Compound, Symmetry, Case, Theory, Result
RuPt, P4/nmm, -, PBEsol, lowest optical phonon at the zone centre (negative if imaginary) 95.04 cm⁻¹; mean linear thermal expansion coefficient at 300 K 7.144 10⁻⁶/K; mean Grüneisen parameter at 300 K 2.351; heat capacity at constant pressure at 300 K 49.34 J/(mol K); entropy at 298.15 K 67.80 J/(mol K)
tetragonal B1 Fe2 Ni1, "I-4, tetragonal", -, PBEsol+DMFT at 600 K with a fixed double counting, "magnetic ions' share of the states at the poorer edge of the gap by DMFT, taken as 0 if there is no gap or a wide band sets it 0.00 %; electronic heat capacity coefficient by DMFT 66.72 mJ/(mol K²)"
hexagonal Co3 Ni1, "P-6m2, hexagonal", +0.5% biaxial strain in the (0001) plane, PBEsol+DMFT, electronic heat capacity coefficient γ 56.52 mJ/(mol K²)
tetragonal Gd1 Ni1 O2, "P4/mmm, tetragonal", at 12 GPa, PBEsol+DMFT, electronic heat capacity coefficient γ 18.152 mJ/(mol K²)
tetragonal As1 Ba1 F1 Zn1, "P4/nmm, tetragonal", -, r²SCAN, vibrational entropy (50 K) 18.0 J/(mol K); vibrational entropy (100 K) 53.6 J/(mol K); vibrational entropy (200 K) 109.2 J/(mol K); vibrational entropy (298 K) 146.4 J/(mol K); vibrational entropy (600 K) 214.0 J/(mol K); vibrational entropy (1000 K) 264.8 J/(mol K)
TaNi14Cu, P4/mmm, -, r²SCAN, energy above hull 54 meV/atom; cohesive energy 4.84 eV/atom; states at Fermi level 1.12 per eV per atom; unenhanced Sommerfeld coefficient 42.2 mJ/(mol K²); density 10.08 g/cm³; formation energy with spin-orbit coupling -0.033 eV/atom
Ta3Nb, Cmcm, -, PBEsol+DMFT, electronic heat capacity coefficient γ 14.436 mJ/(mol K²)
hexagonal Al1 Mg6 Zn1, "P-6m2, hexagonal", -, r²SCAN, energy above hull 29 meV/atom; cohesive energy 1.93 eV/atom; states at Fermi level 0.35 per eV per atom; unenhanced Sommerfeld coefficient 6.56 mJ/(mol K²); density 2.46 g/cm³